Simulation summary

Ba$_{2}$SrNa (No. 216); WC (remark: doubtful); Fermi velocity averaged over the Fermi surface: 2.366 10⁵ m/s